Calculated properties

Hg4SSeTe2 [I-42m] by r2SCAN => volume of the conventional unit cell 504.0 Å³, number of formula units Z 2